Calculated properties

We ran r2SCAN meta-GGA on the Rh$_3$ScSi$_7$ (0001) surface (R$\bar{3}$c, no. 167) (half a layer of Sc termination above 3 Si) and found that its displacement of surface scandium atoms away from the middle of the slab is -0.23 angstrom.
When the Ca$_2$GeS$_4$ (010) surface (Fddd, no. 70) (12.1 Å thick layer) is calculated with r2SCAN+rVV10+SOC, the valence band maximum below the vacuum level is 6.32 eV.